Simulation summary

At the rVV10 level, Bi2Sb4SeTe8 in Cm shows a unit cell volume of 1026 Å³, a number of atoms in the cell of 30 and a volume per atom of 34.20 Å³.
According to r2SCAN meta-GGA, orthorhombic dicalcium silicide has a volume of the unit cell (Z = 4) of 330.4 Å³.
According to DFT (PBE), Li2Ca2SbAs in Pmm2 has a unit cell volume (6 atoms) of 143.2 Å³.
According to r2SCAN meta-GGA, spinel iron(II) orthogermanate has a unit cell volume (56 atoms) of 589.1 Å³ and a volume per atom of 10.52 Å³.
According to SevenNet-l3i5 (machine-learned potential), α-LiGaO2 in R-3m has a volume of the conventional unit cell (hexagonal axes, Z = 3) of 110.3 Å³.
At the r2SCAN meta-GGA level, URh2Be2 in P4/nmm shows a volume of the conventional unit cell (10 atoms) of 147.1 Å³.
According to WC, TaNb2VN4 in Pmm2 has a conventional cell volume of 81.70 Å³ and a number of formula units Z of 1.
According to SevenNet-0 (machine-learned potential), TaVSi<sub>4</sub> in C2/m, #12 has a cell volume V (12 atoms) of 166.7 Å³.
According to PET-OMat-S (machine-learned potential), W3Co8Al in R3m has a cell volume V (hexagonal axes) of 429.4 Å³, a number of atoms in the cell of 36 and a volume per atom of 11.93 Å³.
At the DFT (PBEsol) level, ScY<sub>2</sub>Si<sub>6</sub> in P6/mmm, #191 shows a conventional cell volume of 161.7 Å³ and a number of atoms in the cell of 9.
At the r2SCAN+U level, W<sub>8</sub>CrSc<sub>7</sub>Sr<sub>16</sub>O<sub>48</sub> in P-1, #2 shows a unit cell volume of 1030 Å³ and a number of atoms in the cell of 80.
At the PBE0 level, Pb<sub>2</sub>Sb<sub>2</sub>O<sub>4</sub>ICl in Amm2, #38 shows a unit-cell volume of 421.5 Å³ and a number of formula units Z of 2.